Computed values

| formula | symmetry | theory | result | experimental value |
|---|---|---|---|---|
| Cu2AlS3 | Imm2 | r²SCAN | shear modulus 30.5 GPa; Young's modulus 81.9 GPa; Poisson ratio 0.34; density 3.83 g/cm³; hydrostatic bulk modulus 86.1 GPa; universal anisotropy index 1.1 | - |
| Ba$_{3}$Au$_{4}$ intermetallic | Immm, no. 71 | r²SCAN | shear modulus 15.8 GPa; Young's modulus 41.5 GPa; Poisson ratio 0.32; density 8.93 g/cm³; hydrostatic bulk modulus 37.5 GPa; universal anisotropy index 0.26 | - |
| TaFeRuGa intermetallic | F$\bar{4}$3m, no. 216 | r²SCAN | shear modulus 133 GPa; Young's modulus 340 GPa; Poisson ratio 0.27; density 12.4 g/cm³; hydrostatic bulk modulus 250 GPa; universal anisotropy index 0.03 | - |
| Nb$_{6}$MnIn intermetallic | Pm$\bar{3}$, no. 200 | r²SCAN | shear modulus 84.8 GPa; Young's modulus 216 GPa; Poisson ratio 0.27; density 8.40 g/cm³; hydrostatic bulk modulus 158 GPa; universal anisotropy index 0.22 | - |
| ordered Sr$_{3}$SbAs$_{0.5}$P$_{0.5}$ | P2$_{1}$/c, no. 14 | r2SCAN+rVV10 | shear modulus 17.2 GPa; Young's modulus 44.3 GPa; Poisson ratio 0.29; density 3.95 g/cm³; hydrostatic bulk modulus 34.3 GPa; universal anisotropy index 0.22 | - |
| BPt$_{4}$Si | C2/m, no. 12 | r²SCAN | shear modulus 57.5 GPa; Young's modulus 160 GPa; Poisson ratio 0.39; density 16 g/cm³; hydrostatic bulk modulus 235 GPa; universal anisotropy index 11 | - |
| thallium samarium selenide (TlSmSe$_{2}$) | R$\bar{3}$m, no. 166 | r2SCAN+rVV10 | shear modulus 25.6 GPa; Young's modulus 64.5 GPa; Poisson ratio 0.26; density 7.20 g/cm³; hydrostatic bulk modulus 44.4 GPa; universal anisotropy index 0.88 | TlSmSe2 (monoclinic): density = 6.94 g/cm³ (X-ray) |
| thallium lead bromide (Tl$_{6}$PbBr$_{8}$) | R$\bar{3}$, no. 148 | r2SCAN+rVV10 | shear modulus 4 GPa; Young's modulus 12 GPa | - |